First-principles data

Sn$_{2}$BaO$_{3}$ (R$\bar{3}$m) by r2SCAN, averaged at 300 K -> average effective mass of holes 0.18 m₀
Ga$_{2}$OSe$_{2}$ (P$\bar{3}$m1) by r2SCAN+rVV10, averaged at 300 K -> average effective mass of holes 0.81 m₀
Si$_{7}$AsH$_{7}$ (P1) by r2SCAN+rVV10, averaged at 300 K -> average effective mass of holes 0.41 m₀
Rb$_{2}$SeCl$_{6}$ (Fm$\bar{3}$m) by r2SCAN+rVV10, averaged at 300 K -> average effective mass of holes 2.27 m₀